Calculated properties

At the r²SCAN level, the (1 0 0) surface plane of epsilon-SnAg₃ (SnAg3-terminated, with SnAg3 beneath) shows a surface energy σ of 0.7 J/m². At the HSE level, the (1 0 0) surface plane of AuAgFr₂Cl₆ in I4/mmm (d_slab = 7.2 Å) shows a surface energy σ of 0.1 J/m². According to r²SCAN, the (101̄1) surface plane of TiSrTeO₆ in P312 has a surface energy σ of 0.9 J/m². At the r²SCAN level, the (40-1) surface of Hf5ZrN3 in C2/m shows a surface energy σ of 2.2 J/m². At the HISS level, the (0 1 0) surface plane of NbFeSr₂O₆ in P2₁/c (d_slab = 8.3 Å) (remark: not the ground state; doubtful: it includes the strain energy of another functional's geometry) shows a surface energy σ of 1.3 J/m². At the r²SCAN level, the (1 0 1) surface plane of Dy₂Te₄O₁₁ in C2/c shows a surface energy σ of 0.4 J/m². At the r²SCAN level, the (1 0 0) surface plane of Hf₂ScSb in I4̄ shows a surface energy σ of 1.5 J/m². According to r2SCAN+rVV10, the (21-34) surface of Sc3AlO6 in R-3 has a surface energy σ of 1.7 J/m².